compound & space group & method & result \\
\hline
triclinic Au$_4$NaSr$_2$ & P-1, #2 & r²SCAN & cell volume V 352.8 Å³; number of atoms in the cell 14 \\
LaBiO2Cl2 & P4mm & r²SCAN & cell volume V (Z = 1) 115.4 Å³ \\
trigonal As$_4$GaIn$_3$ & P3m1, #156 & r²SCAN & cell volume V 216.7 Å³; number of formula units Z 1 \\
rhombohedral CZr$_3$ & R-3m, #166 & r²SCAN & cell volume V (hexagonal axes) 226.6 Å³; number of formula units Z 3 \\
trigonal Be$_2$KLiSb$_2$ & P-3m1, #164 & r²SCAN & cell volume V 132.7 Å³; number of formula units Z 1 \\
Fe6IrPtAl8 & I4/mmm & GGA-PBEsol & cell volume V 386.0 Å³; number of formula units Z 2 \\
trigonal GaInP$_2$ & P3m1, #156 & PET-MAD-S 1.6 (machine-learned potential) & cell volume V (8 atoms) 183.7 Å³ \\
tetragonal CuGa$_2$InLa & I-4m2, #119 & r²SCAN & cell volume V 206.3 Å³; number of formula units Z 2 \\
hexagonal AsBaCu & P-6m2, #187 & HSE & cell volume V 75.74 Å³; number of formula units Z 1 \\
orthorhombic HfMo$_2$TaW$_2$ & Imm2, #44 & GGA-PBEsol & cell volume V 207.3 Å³; number of formula units Z 2; volume per atom 17.28 Å³ \\
cubic nickel diphosphide & Pa-3, #205 & r²SCAN & cell volume V 161.0 Å³; number of atoms in the cell 12 \\
rhombohedral B$_2$BaO$_6$Pb & R-3, #148 & HSE06+D3 & cell volume V (hexagonal axes) 399.6 Å³; number of formula units Z 3; volume per atom 13.32 Å³ \\